First-principles data

α-quartz beryllium difluoride (P3_121) was studied in SevenNet-0 (machine-learned potential), where its unit-cell volume (9 atoms) equals 108.9 Å³ and its volume per atom equals 12.10 Å³.

Cs2 F6 In1 Rb1 (Fm-3m) was studied in PET-MAD-S 1.6 (machine-learned potential), where its unit-cell volume equals 844.0 Å³ and its number of formula units Z equals 4.

lithium caesium sulphate (CsLiSO4) (Pnma) was studied in r2SCAN meta-GGA, where its unit-cell volume (Z = 4) equals 451.9 Å³.

Within optB86b-vdW, F6 N1 O2 P1 (Cmmm) is found to have a unit-cell volume of 238.8 Å³ and a number of atoms in the cell of 20.

Pd1 Si1 Zr1 (F-43m) was studied in PET-OMAD-S (machine-learned potential), where its unit-cell volume (12 atoms) equals 219.4 Å³.

Within vdW-DF-C09, Co1 Cu1 O1 Se1 (R3m) is found to have a unit-cell volume (hexagonal axes) of 167.0 Å³ and a number of formula units Z of 3.

Within r2SCAN meta-GGA, Fe1 Pt5 (Cmmm) is found to have a unit-cell volume of 178.8 Å³ and a number of atoms in the cell of 12.

Within r2SCAN+rVV10, BiPtS (C2/c) is found to have a unit-cell volume of 579.4 Å³ and a number of atoms in the cell of 24.

Within PET-MAD-S 1.6 (machine-learned potential), Cu4Si2TeSe5 (Cm) is found to have a unit-cell volume of 518.2 Å³, a number of atoms in the cell of 24 and a volume per atom of 21.59 Å³.

germanium disulphide (GeS2) (Fdd2) was studied in r2SCAN meta-GGA, where its unit-cell volume equals 2015 Å³, its number of atoms in the cell equals 72 and its volume per atom equals 27.98 Å³.

In (Im-3m) was studied in PET-OMat-S (machine-learned potential), where its unit-cell volume equals 55.31 Å³, its number of atoms in the cell equals 2 and its volume per atom equals 27.66 Å³.

Within DFT (PBE), Hf2 S8 Sn1 Zr1 (R3m) is found to have a unit-cell volume (hexagonal axes) of 770.9 Å³ and a number of atoms in the cell of 36.

Lu7Ni2Te2 (Imm2) was studied in r2SCAN meta-GGA, where its unit-cell volume (Z = 2) equals 535.5 Å³ and its volume per atom equals 24.34 Å³.

Within r2SCAN+rVV10, sodium azide (NaN3) (R-3m) is found to have a unit-cell volume (hexagonal axes, 12 atoms) of 167.6 Å³.

Al1 C2 Cd1 Zr4 (P-6m2) was studied in DFT (PBEsol), where its unit-cell volume (Z = 1) equals 139.4 Å³ and its volume per atom equals 17.43 Å³.

Within r2SCAN meta-GGA, Co1 Ni1 Te2 (P-3m1) is found to have a unit-cell volume (4 atoms) of 74.52 Å³ and a volume per atom of 18.63 Å³.

sodium carbodiimide (Na2CN2) (C2/m) was studied in HSE06 hybrid DFT, where its unit-cell volume equals 130.9 Å³, its number of formula units Z equals 2 and its volume per atom equals 13.09 Å³.

Ga4 Ge1 Si1 Te2 (I-4) was studied in r2SCAN meta-GGA, where its unit-cell volume equals 418.5 Å³ and its number of atoms in the cell equals 16.

Within r2SCAN+rVV10, stannite Cu2HgSiTe4 is found to have a unit-cell volume (16 atoms) of 440.6 Å³.

strontium hydride iodide (SrHI) (P4/nmm) was studied in r2SCAN+D3(BJ), where its unit-cell volume (6 atoms) equals 156.4 Å³ and its volume per atom equals 26.06 Å³.

CdHg4Te5 (I-4m2) was studied in DFT (PBEsol), where its unit-cell volume equals 706.6 Å³ and its number of formula units Z equals 2.

Within DFT (PBEsol), Cs2PtH6 (Fm-3m) is found to have a unit-cell volume of 693.1 Å³, a number of atoms in the cell of 36 and a volume per atom of 19.25 Å³.

Within revTPSS, calcite-type VBO3 (R-3c) is found to have a unit-cell volume (hexagonal axes) of 269.7 Å³ and a number of formula units Z of 6.

Within r2SCAN meta-GGA, Ba1 O6 Rh2 Sr1 (P3m1) is found to have a unit-cell volume of 140.1 Å³ and a number of formula units Z of 1.